Simulation summary

| Compound | Space group | Case | Method | Result |
|---|---|---|---|---|
| Y2Cu2Te | P-6m2 | - | PBEsol | ρλ figure of merit for basal-plane transport 14.80 10⁻¹⁶ Ω m²; product of resistivity and electron mean free path along the c direction 35.56 10⁻¹⁶ Ω m²; Poisson's ratio νH in the Hill approximation 0.370; polycrystalline longitudinal sound velocity 4.100 km s⁻¹; polycrystalline transverse sound velocity 1.863 km s⁻¹; ΘD (elastic) 221.9 K |
| Y2Ni3P | Fmmm | - | r2SCAN | V/N 17.0 Å³ per atom |
| Mn2Pd5Ge | Pbam | - | r2SCAN | orbital-resolved DOS at EF for Mn 3d (eV⁻¹ per Mn atom) 0.071; orbital-resolved DOS at EF for Pd 4d (eV⁻¹ per Pd atom) 0.12; orbital-resolved DOS at EF for Ge 4s (eV⁻¹ per Ge atom) 0.063; orbital-resolved DOS at EF for Ge 4p (eV⁻¹ per Ge atom) 0.33 |
| SnB4S7 | Pmn21 | - | r2SCAN | averaged LO-phonon energy ELO 24 meV |
| SrNiCuSi | P-6m2 | - | r2SCAN | reflectance dip wavelength 530 nm; dip reflectance 45 % |
| ScNb | P21/m | - | r2SCAN | orbital-resolved DOS at EF for Sc 3d (eV⁻¹ per Sc atom) 0.41; orbital-resolved DOS at EF for Nb 4d (eV⁻¹ per Nb atom) 0.59 |
| Zr3Ru | Cmcm | - | r2SCAN | nearest-neighbour Zr–Ru distance 2.67 Å |
| ordered Mg0.5Zn0.5Se | Pmc21 | V_Zn defect | r2SCAN+rVV10 with HSE06 band edges | zero-phonon line for electron capture in charge state -1 1.42 eV; reorganisation energy λ for electron capture by a centre of charge -1 0.42 eV; mean phonon energy ħω for electron capture at q = -1 28 meV; lower-bound estimate of the Huang–Rhys parameter S for electron trapping in charge state -1 14.7; classical energy barrier to non-radiative electron capture by the defect in charge state -1 0.61 eV; free-to-bound emission peak (radiative electron capture, initial q = -1) 1.01 eV |